DFT results

Calculations on rhombohedral CaPbF4 [R-3m] with r2SCAN meta-GGA yield a cell volume (hexagonal axes) of 272.5 Å³ and a number of atoms in the cell of 18.

With r2SCAN meta-GGA, we obtain for tetragonal Cd3SSe2 [I-4m2] a cell volume (12 atoms) of 330.6 Å³ and a volume per atom of 27.55 Å³.

Calculations on orthorhombic Mg5ZnCdSe7 [Imm2] with r2SCAN meta-GGA yield a cell volume (28 atoms) of 576.8 Å³.

Calculations on tetragonal copper(I) selenide [P43212] with r2SCAN meta-GGA yield a cell volume of 196.1 Å³ and a number of atoms in the cell of 12.

With DFT (PBE), we obtain for vacancy-ordered double perovskite Cs2TeCl6 [Fm-3m] a cell volume of 1291 Å³ and a number of formula units Z of 4.

With DFT (PBEsol), we obtain for SrCaPd2Cd4Si2 [C2] a cell volume of 422.3 Å³ and a number of formula units Z of 2.

With r2SCAN+rVV10, we obtain for monoclinic NaH2AsO4 [P21/c] a cell volume of 137.0 Å³, a number of atoms in the cell of 16 and a volume per atom of 8.560 Å³.

With r2SCAN+rVV10, we obtain for triclinic Ti2WO7 [P-1] a cell volume of 216.2 Å³ and a number of formula units Z of 2.

Calculations on tetragonal BaSnZr2O6 [P4/mmm] with PBE+U yield a cell volume (Z = 1) of 148.6 Å³ and a volume per atom of 14.86 Å³.

With r2SCAN meta-GGA, we obtain for tetragonal NbRh4In3 [I4/mmm] a cell volume of 261.3 Å³ and a number of atoms in the cell of 16.

Calculations on tetragonal Lu2ScAlO6 [I4/m] with DFT (PBEsol) yield a cell volume (20 atoms) of 217.3 Å³.

With HSE06 hybrid DFT, we obtain for LaTeI [Pmmn] a cell volume of 294.4 Å³ and a number of formula units Z of 2.

Calculations on trigonal ordered WReS2.5Te1.5 [P3m1] with rev-vdW-DF2 yield a cell volume (12 atoms) of 240.0 Å³.

With PET-OMat-S (machine-learned potential), we obtain for monoclinic Al3Ga3S6TeSe2 [Cm] a cell volume of 731.1 Å³ and a number of atoms in the cell of 30.

With r2SCAN+rVV10, we obtain for hexagonal Sr4MgSiTe2Se [P63/mmc] a cell volume (Z = 2) of 577.4 Å³.

Calculations on β-molybdenum digermanide [I4/mmm] with DFT (PBE) yield a cell volume of 92.39 Å³, a number of atoms in the cell of 6 and a volume per atom of 15.40 Å³.